DFT results

We ran PBEsol+DMFT on NbSn2S6 [R-3, #148] and found that its γ_el is 6.795 mJ/(mol K²).
When a (101)-oriented CaPd2Au4 surface [I4/mmm, #139] (4.2 Å thick film) is calculated with PBEsol+DMFT, the γ_el is 5.859 mJ/(mol K²).
We ran PBEsol+DMFT on CuAl2-type iron digermanide (FeGe2) and found that its γ_el is 33.21 mJ/(mol K²).
When YNi2Al [P4/mmm, #123] is calculated with PBEsol+DMFT, the γ_el is 6.316 mJ/(mol K²).
We ran PBEsol+DMFT on Ti2MoCu [Fm-3m] and found that its γ_el is 8.020 mJ/(mol K²).
We ran PBEsol+DMFT on BaV5O8 [P4/m, #83] (with the lattice vectors of BaNb5O8) and found that its γ_el is 28.85 mJ/(mol K²).
We ran PBEsol+DMFT on BaNiAuP [P4/nmm, #129] and found that its γ_el is 7.548 mJ/(mol K²).
When Hf4ZrRh [P4/mmm, #123] (uniaxial strain ∥ [001]: -1%) is calculated with PBEsol+DMFT, the γ_el is 14.442 mJ/(mol K²).
We ran PBEsol+DMFT on Co3Mo3Pt2 [Pmm2, #25] and found that its γ_el is 30.512 mJ/(mol K²).
We ran PBEsol+DMFT on Zr6FeZn5 [Immm, #71] and found that its γ_el is 13.08 mJ/(mol K²).
We ran PBEsol+DMFT on TbRu2B2 [I4/mmm, #139] (uniaxial strain ∥ [110]: -1.5%) and found that its γ_el is 8.905 mJ/(mol K²).
When VMo2P3 [R32, #155] is calculated with PBEsol+DMFT, the γ_el is 10.596 mJ/(mol K²).
When Co3NiAl2 [Cm, #8] is calculated with PBEsol+DMFT, the γ_el is 34.362 mJ/(mol K²).
We ran PBEsol+DMFT on a (110)-oriented Hf2VZn surface [P4/mmm, #123] (11.6 Å thick film) and found that its γ_el is 16.620 mJ/(mol K²).
When TaTiCo2 [Pmmm, #47] (Pmmm ordered phase) is calculated with PBEsol+DMFT, the γ_el is 24.368 mJ/(mol K²).
We ran PBEsol+DMFT on a (110)-oriented NbIr8 surface [I4/mmm, #139] (5.8 Å thick film) and found that its γ_el is 26.118 mJ/(mol K²).